Calculated properties

With r2SCAN, we obtain for HfN₄Ti₂Zr [P4mm] a softest optical mode frequency at q = 0 (negative if unstable) of 131.6 1/cm.

Calculations on InCu2Sn [P-6m2] with r2SCAN yield a softest optical mode frequency at q = 0 (negative if unstable) of 113.1 1/cm.

With r2SCAN, from the Fermi surface, we obtain for As₂BRu₃Sc₃ [P6̄2m] an average Drude plasma frequency of 2.77 eV.

With r2SCAN+rVV10, we obtain for Li₂Nb₈Pt₂Rh₇ [R3̄m] a ρ of 10.39 g/cm³, an energy above the lowest-energy combination of other phases of 194 meV per atom, a cohesive energy of 6.13 eV/atom and a DOS at E_F of 0.90 per eV per atom.

Calculations on antifluorite K₂Se (at p = 1 GPa) with PET-OMAD-S+D3(BJ) (machine-learned potential) yield a directionally averaged lattice thermal conductivity κ_L at 300 K of 4.409 W m⁻¹ K⁻¹ and a directionally averaged lattice thermal conductivity at 300 K without isotope scattering of 4.462 W m⁻¹ K⁻¹.

Calculations on F₆MnRh [P1̄] with r2SCAN+U yield a ρ of 4.70 g/cm³ and an energy above the lowest-energy combination of other phases of 30 meV per atom.

Calculations on ⅔ CH3 + ⅓ CN on Ge(111) at +1% strain with PBEsol yield a ΔE of the grafting reaction of 0.241 eV per site.

Calculations on NiSnY [Pnma] with PBE yield a ΔE_f of -0.7 eV/atom.